r2SCAN+rVV10 run on YIn2Bi in P4/mmm, tetragonal finished: average Bader volume of Y = 17.7 Å3, average Bader volume of In = 27.2 Å3, average Bader volume of Bi = 33.0 Å3
HSE06+D3(BJ) run on SnS2 in P-6m2, hexagonal (remark: doubtful) finished: extinction coefficient at 589 nm = 0.201
r2SCAN with HSE06 band edges run on Cu8SiSe6 in Pmn21, orthorhombic, substitutional fluorine on the selenium site, 2a site, fractional coordinates 0, 0.5, 0.61, growth limit where the defect forms most readily (remark: By its imaginary polar vibration the perfect crystal would distort at 0 K, and these numbers are for the undistorted form) finished: formation energy at the VBM for charge state +1 = 0.10 eV, formation energy at the VBM for charge state -1 = 2.40 eV
r2SCAN with HSE06 band edges run on Sr3WN4 in Pmn21, orthorhombic, strontium self-interstitial (remark: further charges may be stable) finished: ZPL for capture of a valence-band hole (initial charge state 0) = 2.36 eV, lattice relaxation energy for hole capture by the 0 charge state = 0.28 eV, mean phonon energy ħω for hole capture at q = 0 = 46 meV, lower limit of the Huang-Rhys parameter for hole capture at q = 0 = 6.0, ΔE_b (classical, nonradiative hole capture, q = 0) = 3.89 eV, PL peak position for radiative hole capture by the 0 charge state = 2.08 eV
r2SCAN+U run on beta-CaCr2O4, temp. 300 K finished: κ_L along a = 14 W m⁻¹ K⁻¹, lattice thermal conductivity along the b axis = 31 W m⁻¹ K⁻¹, κ_ph ∥ c = 16 W m⁻¹ K⁻¹
r2SCAN run on SrPd5(10-11) in P6/mmm, hexagonal, outermost layer SrPd2, subsurface Pd and, on the other side, outermost layer Pd, subsurface Pd and Pd finished: surface energy averaged over both terminations = 1.45 J m⁻², mean tensile surface stress averaged over in-plane directions = 1.3 N/m
r2SCAN run on BiHfSbO6(10-10) in P-31c, trigonal, outermost layer Sb (out of HfSb), subsurface a half layer of O, a half layer of O, Hf (out of HfSb) and Bi2O4 finished: energy of the lowest unoccupied surface state below the CBM = 1.24 eV, direction-averaged surface stress (tensile positive) = -1.3 N/m
r2SCAN run on AgGa2Al3 in C2/m, monoclinic finished: bandwidth of hyperbolic dispersion = 0.00 eV, ⟨ε_2^inter⟩ (800–2500 nm) = 81
r2SCAN run on K2NbO3Cl in I4mm, tetragonal finished: magnetic moment = 0.00 μB per atom
r2SCAN+rVV10 run on KCu2VCl8 in P-1, triclinic finished: 3p orbital population per Cl atom (occupied states) = 5.5, chlorine 3p band centre (filled states only, valence band top at zero) = -3.19 eV
HSE06 run on Fe3N2 in I4/mmm (remark: not the ground state) finished: V/N = 10.4 Å3/atom
r2SCAN+rVV10 run on Rb5TaTl2As4 in Pnma, orthorhombic finished: EFG V_zz (Ta) = -3.69 ×10²¹ V/m², EFG asymmetry (Ta) = 0.62, Ta quadrupolar coupling constant C_Q (absolute value) = 283 MHz, max. NQR freq. (Ta) = 58.2 MHz